Simulation summary

Formula & Space group & Case & Functional & Remark & Result & observed \\
\hline
calcium iridium oxide (Ca$_{5}$Ir$_{3}$O$_{12}$) & P$\bar{6}$2m, no. 189 & Ir 4f XPS peak, reference: iridium, in space group 225 & r2SCAN & - & binding energy relative to the Fermi level 61.14 eV; core-level binding energy shift 0.34 eV; initial-state contribution to the binding energy shift 0.87 eV; final-state contribution to the core-level shift -0.53 eV & - \\
Cs$_{2}$UO$_{2}$(NO$_{3}$)$_{4}$ & P2$_{1}$/c, no. 14 & - & the Bethe-Salpeter equation (on r2SCAN's bands) & - & Bethe-Salpeter binding energy E$_{b}$ of the first singlet exciton 2.274 eV; exciton singlet–triplet splitting 678.1 meV; f$_{osc}$ (first bright exciton, optimal polarization) 0.5 per nm³; total oscillator strength density of the lowest-lying bright exciton 0.15 per nm³; energy of the first non-dark singlet exciton relative to the lowest singlet 163 meV; energy separation from S$_{1}$ to the first bright excitonic state 453 meV & - \\
Ba3Bi2PaO9 & P-3m1 & - & r2SCAN & - & DOS at the Fermi level (SOC included) 0.15 per eV per atom & - \\
V3Al on amorphous ZrO2 & - & - & r2SCAN with HSE06 band edges & a learned potential made the glass; doubtful & hole injection barrier 4.059 eV & - \\
Sr2ZnP2 & Cmc21 & electrons & HSE06+SOC & - & thermoelectric power (TEP) at 900 K with doping of 1e+18 per cubic centimetre -589 μV/K; thermoelectric power (TEP) at 900 K with doping of 1e+19 per cubic centimetre -392 μV/K; thermoelectric power (TEP) at 900 K with doping of 1e+20 per cubic centimetre -207 μV/K; thermoelectric power (TEP) at 900 K with doping of 1e+21 per cubic centimetre -85 μV/K & - \\
Ba$_{2}$LaAs$_{2}$I & P$\bar{3}$m1, no. 164 & (01$\bar{1}$3)-oriented surface & r2SCAN & - & surface energy 0.40 J m⁻² & - \\
Sn$_{3}$S$_{4}$Se$_{2}$ & C2/m, no. 12 & nanosheet, 2 layers & r2SCAN+D3(BJ) & - & energy of cleavage 0.29 J m⁻² & - \\
intermetallic WNi$_{5}$Cu$_{2}$ & I4/mmm, no. 139 & - & r2SCAN & - & stiffness coefficient c$_{11}$ 302 GPa; stiffness coefficient c$_{12}$ 187 GPa; stiffness coefficient c$_{13}$ 184 GPa; stiffness coefficient c$_{33}$ 278 GPa; stiffness coefficient c$_{44}$ 120 GPa; stiffness coefficient c$_{66}$ 134 GPa & - \\
lead cadmium oxide (PbCd$_{4}$O$_{5}$) & I4/m, no. 87 & - & r2SCAN shifted to the HSE06 gap & - & RI at 589 nm (polarization ⊥ c) 2.72; RI at 589 nm (along c) 2.82 & - \\
C$_{3}$H$_{6}$KNO$_{5}$ & P2$_{1}$/c, no. 14 & - & r2SCAN+rVV10 & - & electron effective mass 4.00 m₀ & - \\
zirconium niobium chromium nitride (ZrNb$_{3}$CrN$_{5}$) & Imm2, no. 44 & - & HSE06 & - & calculated bandgap energy 0.00 eV & - \\
SrCuSi & P63/mmc & - & r2SCAN & - & ρ(300 K) 22.3 micro-ohm cm & - \\
Co2Ni5Rh5 & C2/m & - & r2SCAN & - & Bader partial charge averaged over Co sites 0.33 e; Bader partial charge averaged over Ni sites 0.13 e; Bader partial charge averaged over Rh sites -0.26 e & - \\
perovskite LaRhO$_{3}$ & - & - & rev-vdW-DF2 & - & a 5.809 Å; unit-cell parameter b 7.889 Å; c lattice constant 5.478 Å & a = 3.94 Å (perovskite type, on the paper's own axes) \\
C$_{6}$H$_{8}$N$_{2}$O$_{2}$ & P2$_{1}$/c, no. 14 & at 8 GPa & rVV10 & - & lowest q = 0 optical phonon frequency ν$_{opt}$ (minus sign if imaginary) 82.89 cm^-1 & - \\
intermetallic VCoIr & P6$_{3}$/mmc, no. 194 & - & r2SCAN & - & ρλ product along the least favorable axis 32.0 ×10⁻¹⁶ Ω m² & - \\
fluorite-type PtGa2 & Fm-3m & - & r2SCAN & - & interband ε$_{2}$ at 0.5 eV 28; interband ε$_{2}$ at 0.75 eV 29; interband ε$_{2}$ at 1 eV 22; interband ε$_{2}$ at 1.25 eV 15; interband ε$_{2}$ at 1.5 eV 8.4; interband ε$_{2}$ at 2 eV 4.6 & - \\
Hg$_{7}$InS$_{6}$Cl$_{5}$ & P$\bar{1}$, no. 2 & - & r2SCAN+rVV10 & - & ΔE$_{hull}$ 0.0 meV per atom; cohesive energy 2.35 eV/atom; mass density 6.57 g/cc; SOC-corrected formation energy -0.622 eV/atom & Hg7InS6Cl5 (triclinic): density 6.597 g/cm³ (X-ray density) \\
bismuth iron aluminum oxide (Bi$_{2}$FeAlO$_{6}$) & R3, no. 146 & - & r2SCAN+U and HSE06 & - & maximum squared thickness-shear coupling factor 54.1 %; maximum e$_{31}$,f of a clamped film 6.75 C/m2; maximum energy harvesting figure of merit 49.6 GPa & - \\
intermetallic Cu$_{2}$AgZn$_{3}$ & P4/mmm, no. 123 & - & r2SCAN & - & Fermi-level DOS projected onto Cu 3d orbitals (per eV per Cu atom) 0.070; Fermi-level DOS projected onto Ag 4d orbitals (per eV per Ag atom) 0.038; Fermi-level DOS projected onto Zn 3d orbitals (per eV per Zn atom) 0.006 & - \\
copper manganese tantalum oxide (CuMnTaO$_{6}$) & P4$_{2}$nm, no. 102 & - & r2SCAN+U & - & ΔE$_{hull}$ 54 meV per atom; mass density 7.12 g/cc; SOC-corrected formation energy -1.995 eV/atom & - \\
intermetallic HfNbRh$_{6}$ & P$\bar{6}$m2, no. 187 & - & r2SCAN & - & ρλ product along the least favorable axis 9.01 ×10⁻¹⁶ Ω m² & - \\
alpha-MnSe & Fm$\bar{3}$m, no. 225 & - & r2SCAN & - & average on-site harmonic force constant for manganese 55 N/m; average on-site harmonic force constant for selenium 84 N/m & - \\
Ba2YO4 & I4/mmm & - & r2SCAN & - & magnetic moment 0.14 Bohr magnetons per atom & - \\
ScFe$_{2}$BC & Cmcm, no. 63 & - & r2SCAN & - & G-modulus 106 GPa; Young's modulus 268 GPa; Poisson ratio 0.26; mass density 5.55 g/cc; bulk modulus −V(∂P/∂V) 185 GPa; universal elastic anisotropy (A$_{U}$) 0.33 & - \\
intermetallic SrSnBi$_{2}$ & P4/mmm, no. 123 & - & r2SCAN+rVV10 & - & free-carrier plasma frequency 6.80 eV; rms band velocity at the Fermi level 10.1 ×10⁵ m/s; ρλ 11.5 ×10⁻¹⁶ Ω m²; lowest Drude plasma frequency 5.86 eV; plasma frequency along the direction where it is highest 7.22 eV; ρ$_{0λ}$ along the best axis 10.7 ×10⁻¹⁶ Ω m² & - \\
K2PaSi3O9 & P63/m & - & r2SCAN & - & cell volume per atom 15.4 Å³/atom & - \\
calcium sulfide (100) (Fm$\bar{3}$m) deposited on osmium diantimonide (010) (Pnnm) & - & - & r2SCAN+rVV10 & - & work of separation 0.354 J m⁻²; minimum atom–atom distance between film and substrate 3.41 Å; interface dipole potential step ΔV -0.363 eV & - \\
Cs3AlP2 & P21/c & (001) surface, ending in Cs over Cs, P, Cs, P, Cs, Cs and Al, from the bulk band edges & HSE06 & - & surface ionization potential (IP) 2.21 eV & - \\
Ge3TiO8 & Pmmm & - & PET-OMAD-S (machine-learned potential) & without LO-TO splitting & highest phonon wavenumber at q = 0 (without LO–TO splitting) 809 cm^-1 & - \\
boron phosphide (001)/Nb$_{3}$Au interface & - & - & r2SCAN & - & specific interfacial energy 1.14 J m⁻² & - \\
RbCm(SO$_{4}$)$_{2}$ & P2/c, no. 13 & - & r2SCAN & - & magnitude of the Cm spin magnetic moment with spin-orbit coupling 6.28 μ_B & - \\